Crystal	Symmetry	Method	Remark	Result
Na2ClF	P4/mmm	r2SCAN+rVV10	-	volume of the conventional unit cell (Z = 1) 69.24 Å³
PtGeO	Pca21	r2SCAN meta-GGA	-	cell volume (Z = 4) 167.6 Å³
AuGa	#62	PET-OMAD-S (machine-learned potential)	-	cell volume V (Z = 4) 138.6 Å³
ordered GaSb0.5As0.5	#115	PET-OMat-S (machine-learned potential)	-	unit cell volume (12 atoms) 322.0 Å³; volume per atom 26.83 Å³
NaBaSnTaO6	P4/nmm	r2SCAN meta-GGA	-	cell volume V 1058 Å³; number of atoms in the cell 80
ordered BeTe0.5Se0.5	#115	PET-MAD-S 1.6+D3(BJ) (machine-learned potential)	-	unit cell volume 77.85 Å³; number of atoms in the cell 4; volume per atom 19.46 Å³
InAlGa2O6	#146	DFT (PBEsol)	-	volume of the conventional unit cell (hexagonal axes) 303.8 Å³; number of formula units Z 3
Ta31Sb4Se5	#75	r2SCAN meta-GGA	-	volume of the unit cell 754.8 Å³; number of atoms in the cell 40
Rb2CoF6	#225	r2SCAN+U	-	cell volume V 597.2 Å³; number of formula units Z 4
CsKAg2O4	#5	TM	-	unit cell volume 354.2 Å³; number of atoms in the cell 16; volume per atom 22.14 Å³
La2C2I	C2/c	r2SCAN+rVV10	-	conventional cell volume (20 atoms) 474.6 Å³
Mg2IrCuO6	#146	r2SCAN meta-GGA	-	unit cell volume (hexagonal axes, 30 atoms) 304.8 Å³; volume per atom 10.16 Å³
LiSnSb	#156	r2SCAN+rVV10	-	volume of the conventional unit cell (Z = 1) 81.67 Å³
CaV2O6	#12	r2SCAN+U	-	conventional cell volume 221.4 Å³; number of atoms in the cell 18
YZrGa	#194	r2SCAN meta-GGA	-	unit cell volume (6 atoms) 137.4 Å³
Ca2N	#166	vdW-DF2	-	cell volume V (hexagonal axes, 9 atoms) 219.9 Å³; volume per atom 24.43 Å³
BaWS4	#141	vdW-DF3-opt1	-	unit-cell volume 745.9 Å³; number of formula units Z 4; volume per atom 31.08 Å³
Sr2Zr3N5	#11	DFT (PBEsol)	-	cell volume V 274.8 Å³; number of atoms in the cell 20; volume per atom 13.74 Å³
Pb4Bi2PN	#38	PET-MAD-S 1.6 (machine-learned potential)	-	volume of the unit cell (16 atoms) 439.1 Å³
ZrSi2O6	#21	SevenNet-l3i5 (machine-learned potential)	-	conventional cell volume (Z = 2) 316.4 Å³
Hf2IrRhFe2Ga2	#115	DFT (PBEsol)	-	cell volume V (8 atoms) 114.5 Å³
Mg2V2I3Br5	#8	r2SCAN+D3(BJ)-ATM	not the ground state	unit cell volume 704.7 Å³; number of formula units Z 2
BaZrO3	#194	SevenNet-l3i5 (machine-learned potential)	-	cell volume V 479.5 Å³; number of atoms in the cell 30
ordered In0.5Ga0.5P	#156	MACE-MPA-0+D3(BJ) (machine-learned potential)	-	unit cell volume 92.36 Å³; number of atoms in the cell 4
Ag8Cd15Al8SnS32	#82	r2SCANh	-	unit cell volume (128 atoms) 3000 Å³
MoPt2Cd	#123	DFT (PBEsol)	-	cell volume V 63.32 Å³; number of formula units Z 1
Mg3Ga2O6	R3m	SevenNet-l3i5 (machine-learned potential)	-	cell volume (hexagonal axes) 378.2 Å³; number of atoms in the cell 33; volume per atom 11.46 Å³
Zr2VCN2	#164	DFT (PBE)	doubtful	unit cell volume (Z = 1) 67.75 Å³
CoAl3	#194	DFT (PBEsol)	-	volume of the conventional unit cell (Z = 2) 110.0 Å³
PtCoSi	F-43m	r2SCAN meta-GGA	-	volume of the conventional unit cell (12 atoms) 163.2 Å³
Zn4Se2TeS	#42	DFT (PBEsol)	-	volume of the unit cell 730.2 Å³; number of formula units Z 4; volume per atom 22.82 Å³
alpha-Si3N4	-	DFT (PBE)	-	volume of the conventional unit cell (28 atoms) 298.9 Å³